r2SCAN+rVV10 with HSE06 band edges run on rhombohedral KTbS2(0001)/cubic germanium(100) junction, lattice match 2 (remark: 4f levels left out) finished: valence band offset (KTbS2 relative to Ge) = -0.502 eV, conduction band offset (KTbS2 relative to Ge) = 1.97 eV
r2SCAN+rVV10 with HSE06 band edges run on cubic dysprosium oxide (110)/orthorhombic scandium aluminate (001) junction (remark: 4f levels left out) finished: valence band offset (Dy2O3 relative to ScAlO3) = 0.12 eV, conduction band offset (Dy2O3 relative to ScAlO3) = -0.92 eV
r2SCAN+rVV10 with HSE06 band edges run on monoclinic tantalum oxynitride (100)/rhombohedral ZnPtF6(01-12) junction finished: valence band offset (TaON relative to ZnPtF6) = 1.25 eV, conduction band offset (TaON relative to ZnPtF6) = 0.06 eV
r2SCAN+rVV10 with HSE06 band edges run on rhombohedral sodium lutetium sulfide (10-14)/cubic gallium arsenide (100) junction, lattice match 2 finished: valence band offset (NaLuS2 relative to GaAs) = -2.00 eV, conduction band offset (NaLuS2 relative to GaAs) = -0.0623 eV
r2SCAN+rVV10 with HSE06 band edges run on tetragonal zinc tin arsenide (110)/cubic gallium arsenide (110) junction (remark: not checked against measurements) finished: valence band offset (ZnSnAs2 relative to GaAs) = 0.09 eV, conduction band offset (ZnSnAs2 relative to GaAs) = -0.57 eV
r2SCAN+rVV10 with HSE06 band edges run on cubic zinc selenide (100)/cubic zirconium oxysulfide (100) junction, lattice match 2 finished: valence band offset (ZnSe relative to ZrOS) = 1.39 eV, conduction band offset (ZnSe relative to ZrOS) = 0.245 eV
r2SCAN+rVV10 with HSE06 band edges run on rhombohedral RbTbS2(10-11)/cubic silicon(100) junction (remark: 4f levels left out) finished: valence band offset (RbTbS2 relative to Si) = -1.72 eV, conduction band offset (RbTbS2 relative to Si) = 0.293 eV
HSE06 run on tetragonal zinc silicon arsenide (100)/cubic silicon(100) junction, lattice match 2 (remark: this method missed its lab check) finished: valence band offset (ZnSiAs2 relative to Si) = 0.25 eV, conduction band offset (ZnSiAs2 relative to Si) = 0.81 eV